Simulation summary

Crystal & Symmetry & System & Method & Result \\
\hline
Ag$_{2}$CuF$_{5}$ & Pbam, No. 55 & - & DFT (r2SCAN) & logarithmic derivative of the magnetic moment with respect to volume 0.03; bulk modulus 71.0 GPa \\
LaPS4 & I41/acd & Zr on La's site, site 8a at 0 0.25 0.38 & hybrid DFT (HSE06) & (+/0) defect level above the top of the valence band 2.40 eV; (+/0) defect level below the bottom of the conduction band 1.13 eV; (0/−) defect level above the top of the valence band 2.85 eV; (0/−) defect level below the bottom of the conduction band 0.68 eV; (−/3−) defect level above the top of the valence band 3.27 eV; (−/3−) defect level below the bottom of the conduction band 0.26 eV \\